crystal, symmetry, theory, result
Ga₃Al₃O₈, Cm, DFT-r2SCAN, G-modulus 62 GPa
Sc5Sb4Te, Immm, DFT-r2SCAN, G-modulus 43 GPa; E-modulus 107 GPa